Formula & Symmetry & Method & Result \\
\hline
SnGe & Fm-3m & r²SCAN+rVV10 & unit cell volume 187.3 Å³; number of atoms in the cell 8; volume per atom 23.41 Å³ \\
monoclinic Au$_2$HgSiS$_3$Se & Cm & HSE06 & volume of the unit cell (Z = 2) 402.2 Å³ \\
monoclinic TlHfS$_2$Cl & P2$_1$/m & HSE06 & volume of the conventional unit cell 272.1 Å³; number of atoms in the cell 10; volume per atom 27.21 Å³ \\
β-brass (CuZn) & Pm-3m & AM05 & unit cell volume 24.60 Å³; number of atoms in the cell 2 \\
rock-salt HfN & Fm-3m & r2SCAN & volume of the unit cell 91.82 Å³; number of formula units Z 4 \\
trigonal SrCa$_2$Te$_3$ & P-3m1 & PBEsol & volume of the conventional unit cell (6 atoms) 196.4 Å³; volume per atom 32.73 Å³ \\
trigonal Sc$_3$InAl$_2$N$_6$ & P3m1 & r2SCAN & volume of the unit cell (12 atoms) 126.7 Å³ \\
orthorhombic FeNi$_3$B$_2$ & Fmm2 & r2SCAN & cell volume V (Z = 4) 209.5 Å³; volume per atom 8.730 Å³ \\
tetragonal NaMgAl3 & I-4m2 & r2SCAN & cell volume V (Z = 2) 222.5 Å³; volume per atom 22.25 Å³ \\
rhombohedral CaMgTe$_2$ & R-3m & r2SCAN & unit-cell volume (hexagonal axes, 12 atoms) 352.1 Å³ \\
hexagonal WMoC$_2$ & P-6m2 & r2SCAN & unit cell volume 41.51 Å³; number of formula units Z 1 \\
monoclinic Sr$_4$SnPbS$_6$ & C2 & PBEsol & unit cell volume 628.0 Å³; number of formula units Z 2; volume per atom 26.17 Å³ \\
Pd5Li & Cmmm & PBEsol & unit cell volume 169.3 Å³; number of atoms in the cell 12 \\
PbCu2SiS4 & P3121 & r²SCAN+rVV10 & volume of the unit cell 473.8 Å³; number of atoms in the cell 24 \\
Lu2Sn2O7 & Fd-3m & HSE06 & volume of the conventional unit cell (Z = 8) 1093 Å³; volume per atom 12.42 Å³ \\
rhombohedral LiAlB$_2$ & R-3m & r2SCAN & cell volume V (hexagonal axes, Z = 6) 262.6 Å³ \\
trigonal Mg$_3$P$_2$ & P-3m1 & HSE06 & cell volume 96.90 Å³; number of atoms in the cell 5 \\
MgZn3S4 & P3m1 & r2SCAN & unit-cell volume 162.6 Å³; number of formula units Z 1 \\
PdBi2 & Fm-3m & r2SCAN & cell volume V 315.2 Å³; number of atoms in the cell 12 \\
tetragonal Hf$_2$Ag & I4/mmm & r2SCAN & volume of the conventional unit cell (Z = 2) 122.8 Å³; volume per atom 20.46 Å³ \\
monoclinic Ta$_3$NbP$_4$ & C2 & PET-OMat-S (machine-learned potential) & cell volume 255.8 Å³; number of formula units Z 2 \\
TaPt2 & I4/mmm & r2SCAN & volume of the unit cell (6 atoms) 96.90 Å³ \\
MgSc2Si2O8 & P-3c1 & PBE & volume of the conventional unit cell 346.4 Å³; number of formula units Z 2 \\
cubic Sr$_6$N$_2$BiAs & Fm-3m & PBE & unit cell volume (40 atoms) 1120 Å³ \\
YSn & Pnma & r2SCAN & unit-cell volume 220.1 Å³; number of atoms in the cell 8 \\
monoclinic Pb$_2$SnGeCl$_8$ & P2/m & PBEsol & cell volume V 311.8 Å³; number of formula units Z 1 \\
BaZnO2 & R-3m & LDA+U & unit-cell volume (hexagonal axes) 246.1 Å³; number of atoms in the cell 12; volume per atom 20.51 Å³ \\
ceria (CeO$_2$) & - & PET-OMat-S (machine-learned potential) & volume of the conventional unit cell 163.1 Å³; number of atoms in the cell 12 \\
rhombohedral La$_3$Pd$_2$ & R-3 & SevenNet-l3i5 (machine-learned potential) & volume of the conventional unit cell (hexagonal axes) 1274 Å³; number of formula units Z 9 \\
orthorhombic HfTaGa & Fmmm & r2SCAN & unit cell volume (24 atoms) 430.9 Å³ \\
rhombohedral BaLa$_2$Ag$_2$Sn$_2$ & R-3m & r2SCAN & unit-cell volume (hexagonal axes, 21 atoms) 631.1 Å³; volume per atom 30.05 Å³ \\
Ba4Bi2Se & I4/mmm & mBEEF & unit cell volume 667.2 Å³; number of atoms in the cell 14; volume per atom 47.66 Å³ \\